Computed values

Calculations on Zn₂SSe (P3m1, #156) with LDA+U yield a unit cell volume (4 atoms) of 81.10 Å³.

With MACE-MPA-0 (machine-learned potential), we obtain for CoNi₅Cu₄ (P4/mmm, #123) a unit cell volume (10 atoms) of 113.7 Å³.

With WC, we obtain for CuAu-ordered InGaSb₂ a unit cell volume of 128.5 Å³, a number of formula units Z of 1 and a volume per atom of 32.13 Å³.

With GGA-PBEsol, we obtain for Ag₂Fe₃Ge (R3̄m, #166) (remark: not the ground state) a unit cell volume (hexagonal axes) of 245.9 Å³ and a number of atoms in the cell of 18.

Calculations on Cu₂MgSiSeSTe₂ (Cm, #8) with HSE06 hybrid DFT yield a unit cell volume (Z = 2) of 384.1 Å³.

With r2SCAN meta-GGA, we obtain for Ba₄P₂ClBr (P2/m, #10) a unit cell volume (8 atoms) of 293.4 Å³.

Calculations on TiNbCu2 (Pmm2) with GGA-PBE yield a unit cell volume (4 atoms) of 59.41 Å³.

Calculations on CdZnS₂ (P4̄m2, #115) with BLYP yield a unit cell volume of 98.18 Å³ and a number of formula units Z of 1.

With r2SCAN meta-GGA, we obtain for CaRuInGe₂ (C2/m, #12) a unit cell volume of 418.6 Å³ and a number of formula units Z of 4.

With r2SCAN meta-GGA, we obtain for Cd₄Te₃Se (I4̄2m, #121) a unit cell volume (16 atoms) of 538.2 Å³.

With r2SCAN meta-GGA, we obtain for SrAl₂O₄ (P2₁/m, #11) a unit cell volume (Z = 2) of 155.1 Å³.

Calculations on CaPd₂P₂ (I4/mmm, #139) with GGA-PBEsol yield a unit cell volume of 162.9 Å³ and a number of atoms in the cell of 10.

Calculations on H₂InBr₅ (P1, #1) with optB88-vdW yield a unit cell volume of 225.5 Å³ and a number of atoms in the cell of 8.

Calculations on BiSb (R3m, #160) with TM yield a unit cell volume (hexagonal axes) of 192.6 Å³ and a number of formula units Z of 3.

With optB88-vdW, we obtain for Mo₂AsP (Pmc2₁, #26) a unit cell volume of 127.9 Å³ and a number of formula units Z of 2.

With r2SCAN meta-GGA, we obtain for zinc-blende HgS a unit cell volume (Z = 4) of 209.4 Å³.

With r2SCAN meta-GGA, we obtain for K₂AuAl₃Te₆ (C2/c, #15) a unit cell volume of 3266 Å³ and a number of formula units Z of 8.

Calculations on UVO₃(AsO₄)(SeO₄) (P1̄, #2) with r2SCAN+D4 yield a unit cell volume of 482.1 Å³, a number of atoms in the cell of 30 and a volume per atom of 16.07 Å³.

With r2SCAN meta-GGA, we obtain for Ga₂AlSbTe₃ (Cm, #8) a unit cell volume (Z = 2) of 440.0 Å³.

Calculations on Ru₃IrTe₆Se₂ (R3̄, #148) with r2SCAN meta-GGA yield a unit cell volume (hexagonal axes, Z = 3) of 767.5 Å³ and a volume per atom of 21.32 Å³.

With GGA-PBEsol, we obtain for NaAgCl2 (P4/mmm) a unit cell volume of 83.41 Å³ and a number of atoms in the cell of 4.

With WC, we obtain for LaAlSeS (Pm, #6) a unit cell volume (4 atoms) of 91.84 Å³.

Calculations on Y₂Pt₃PdGa₂ (P3m1, #156) with r2SCAN meta-GGA yield a unit cell volume (Z = 1) of 149.2 Å³ and a volume per atom of 18.65 Å³.

Calculations on MgVIrZn (F4̄3m, #216) with DFT-LDA yield a unit cell volume of 218.6 Å³, a number of formula units Z of 4 and a volume per atom of 13.66 Å³.